At the r²SCAN level, CrUS3 [Pnma] shows an energy above the convex hull of 0.0 meV atom⁻¹, a cohesive energy (E_coh) of 5.07 eV/atom, a DOS at the Fermi level of 0.61 per eV per atom, a γ_band of 7.20 mJ/(mol K²), a density of 6.48 g/cm^3 and a ΔH_f (incl. SOC) of -1.490 eV/atom. As measured, it has a density of 6.5 g/cm³ (ScYS3 type, single crystal, directly measured, not X-ray density).
According to r2SCAN+rVV10, CrCl2F4 [C2/m] has an energy above the convex hull of 52 meV atom⁻¹, a cohesive energy (E_coh) of 3.38 eV/atom, a DOS at the Fermi level of 0.47 per eV per atom, a γ_band of 7.70 mJ/(mol K²) and a density of 3.12 g/cm^3.
At the r²SCAN level, V2FePt3 [Cmmm] shows an energy above the convex hull of 29 meV atom⁻¹, a cohesive energy (E_coh) of 5.74 eV/atom, a DOS at the Fermi level of 0.59 per eV per atom, a γ_band of 8.28 mJ/(mol K²), a density of 14.45 g/cm^3 and a ΔH_f (incl. SOC) of -0.554 eV/atom.
According to r²SCAN, Mg2In2Sn3 [Cmmm] has an energy above the convex hull of 144 meV atom⁻¹, a cohesive energy (E_coh) of 2.54 eV/atom, a DOS at the Fermi level of 0.43 per eV per atom, a γ_band of 7.00 mJ/(mol K²), a density of 6.00 g/cm^3 and a ΔH_f (incl. SOC) of 0.033 eV/atom.